orthorhombic Fe2GeO5 (Cmcm) / hybrid DFT (HSE06) / theoretical minimum vertical gap between the valence and conduction bands: 3.75 eV
monoclinic PdNiLa2 (P2_1/m) / DFT (r2SCAN) / color coordinate L*: 79 / colour parameter a*: 1 / b* value: 3 / CIE 1976 a,b chroma: 3
Ti5AgSn3 (P63/mcm) / DFT (r2SCAN) / partial DOS of Ti 3d states at EF per eV and Ti atom: 0.96 / partial DOS of Ag 4d states at EF per eV and Ag atom: 0.052 / partial DOS of Sn 5s states at EF per eV and Sn atom: 0.006 / partial DOS of Sn 5p states at EF per eV and Sn atom: 0.077
Ca2BiI (Imma) / TASK / theoretical band gap: 1.35 eV
Nb2Mn (I4/mcm) / r²SCAN+rVV10 / theoretical band gap: 0.00 eV
Y(CN2)F (P21/m), holes / r²SCAN+SOC / thermoelectric power (TEP) at 900 K with doping of 1e+18 per cubic centimetre: 754 μV K⁻¹ / thermoelectric power (TEP) at 900 K with doping of 1e+19 per cubic centimetre: 556 μV K⁻¹ / thermoelectric power (TEP) at 900 K with doping of 1e+20 per cubic centimetre: 360 μV K⁻¹ / thermoelectric power (TEP) at 900 K with doping of 1e+21 per cubic centimetre: 183 μV K⁻¹
orthorhombic RhGeO4 (Cmmm) / DFT (r2SCAN) / minimum germanium–oxygen bond distance d_min: 1.89 angstrom / minimum rhodium–oxygen bond distance d_min: 1.96 angstrom
tetragonal Rh2BaSb2 (I4/mmm), in the unit cell of BaRh2As2 / r²SCAN+rVV10 / density of states N(E) averaged over approximately EF ± 0.2 eV: 0.461 states/eV per atom
tetragonal ZnBaPF (P4/nmm) / hybrid DFT (HSE06) / smallest HSE06 direct gap between the first and second conduction bands near the band edge (up to 5 eV): 0.96 eV
MnFeCo20Pd2 (Amm2) / hybrid DFT (HSE06) (remark: doubtful: it includes the strain energy of another functional's geometry) / formation energy from the elements: 0.02 eV atom⁻¹
Cr2CdSe4 spinel / DFT (r2SCAN) / EFG asymmetry (Se): 0.00
GaMo2C MAX phase (P6_3/mmc), neutral gallium vacancy defect (v_Ga), at the Ga-rich extreme / DFT (r2SCAN) / energy of formation: 1.61 eV